Simulation summary

PdCo<sub>3</sub>N (#221) was studied in HSE06, where its unit cell volume equals 55.82 Å³ and its number of atoms in the cell equals 5.

Within PET-OMAD-S (machine-learned potential), Cd<sub>2</sub>AuAgSb<sub>2</sub> (#115) is found to have a unit cell volume (6 atoms) of 140.7 Å³.

CuCo<sub>3</sub>NiTa (#160) was studied in r²SCAN, where its unit cell volume (hexagonal axes) equals 216.3 Å³ and its number of formula units Z equals 3.

In<sub>2</sub>BN<sub>2</sub>P (#44) was studied in PBEsol, where its unit cell volume (Z = 2) equals 169.1 Å³.

ZnCu<sub>5</sub>Se (#123) was studied in AM05, where its unit cell volume equals 93.76 Å³, its number of formula units Z equals 1 and its volume per atom equals 13.39 Å³.

Within HSE06, anatase-type SnO<sub>2</sub> is found to have a unit cell volume of 162.4 Å³, a number of atoms in the cell of 12 and a volume per atom of 13.53 Å³.

Within PBEsol, NbRbP<sub>2</sub>O<sub>8</sub> (#12) is found to have a unit cell volume of 383.5 Å³ and a number of formula units Z of 2.

Al<sub>3</sub>NiCu<sub>2</sub> (#123) was studied in r²SCAN, where its unit cell volume equals 74.75 Å³, its number of atoms in the cell equals 6 and its volume per atom equals 12.46 Å³.

Hf4AgGa (I422) was studied in AM05, where its unit cell volume equals 233.4 Å³ and its number of atoms in the cell equals 12.

Within r²SCAN, Mo<sub>2</sub>AlKO<sub>8</sub> (#164) is found to have a unit cell volume of 187.6 Å³ and a number of atoms in the cell of 12.

AlBNSb (#156) was studied in LDA, where its unit cell volume equals 60.57 Å³ and its number of atoms in the cell equals 4.

RuSnSr<sub>2</sub>O<sub>6</sub> (#87) was studied in MACE-MPA-0 (machine-learned potential), where its unit cell volume (Z = 2) equals 264.8 Å³.

Within r²SCAN, Nb<sub>26</sub>Ti<sub>2</sub>AlS<sub>48</sub> (#162) is found to have a unit cell volume of 1444 Å³ and a number of atoms in the cell of 77.

Cu4In5Sn3 (I-42m) was studied in HSE06, where its unit cell volume (24 atoms) equals 517.7 Å³.

Within PBE, HoOCl (#129) is found to have a unit cell volume of 101.9 Å³ and a number of atoms in the cell of 6.

Within PBE+U, CsBiV2O7 (Pmc21) is found to have a unit cell volume (Z = 2) of 318.8 Å³.

Within r²SCAN, BeAg2GeTe4 (No. 82) is found to have a unit cell volume (Z = 2) of 459.0 Å³.

Within r2SCAN+U, SrCaCr(PO4)2 (P-1) is found to have a unit cell volume (Z = 2) of 329.2 Å³ and a volume per atom of 12.66 Å³.

InAlSc<sub>4</sub>N<sub>6</sub> (#12) was studied in BLYP, where its unit cell volume equals 281.2 Å³ and its number of formula units Z equals 2.

Within r²SCAN, CaB8O7N4 (P1) is found to have a unit cell volume (20 atoms) of 199.6 Å³.

stannite GaZn<sub>2</sub>CuS<sub>4</sub> was studied in r²SCAN, where its unit cell volume equals 305.1 Å³ and its number of atoms in the cell equals 16.

CsYSnCl6 (P312) was studied in SevenNet-0 (machine-learned potential), where its unit cell volume equals 359.4 Å³, its number of formula units Z equals 1 and its volume per atom equals 39.93 Å³.

PbLaAgCl6 (P3) was studied in r2SCAN+rVV10, where its unit cell volume equals 215.2 Å³, its number of atoms in the cell equals 9 and its volume per atom equals 23.91 Å³.

PbGe2Br3Cl3 (P1) was studied in optB86b-vdW, where its unit cell volume (9 atoms) equals 264.4 Å³ and its volume per atom equals 29.38 Å³.

GaFe<sub>3</sub> (#139) was studied in PET-OMat-S (machine-learned potential) (remark: not the ground state; doubtful: it relaxed to a cell whose proportions differ from the given one's by over 8%), where its unit cell volume equals 97.45 Å³ and its number of atoms in the cell equals 8.

Within PBEsol, NiSrN (#62) is found to have a unit cell volume (Z = 4) of 208.1 Å³.

Within r2SCAN+rVV10, Ni<sub>2</sub>Pt<sub>6</sub>Nb (#12) is found to have a unit cell volume (18 atoms) of 258.1 Å³ and a volume per atom of 14.34 Å³.

Within PBEsol, MoW<sub>2</sub>Nb<sub>2</sub>C<sub>5</sub> (#156) is found to have a unit cell volume (10 atoms) of 106.5 Å³.

Ti<sub>2</sub>GeO<sub>2</sub> (#63) was studied in r²SCAN, where its unit cell volume equals 257.4 Å³ and its number of formula units Z equals 4.

scheelite-type RbO<sub>4</sub>I was studied in HSE06, where its unit cell volume (24 atoms) equals 474.0 Å³.

Within r²SCAN, Hf6Zr2N (P-3m1) is found to have a unit cell volume of 184.7 Å³, a number of formula units Z of 1 and a volume per atom of 20.52 Å³.

HgCdS<sub>2</sub> (#122) was studied in PET-OMAD-S (machine-learned potential), where its unit cell volume equals 400.2 Å³ and its number of formula units Z equals 4.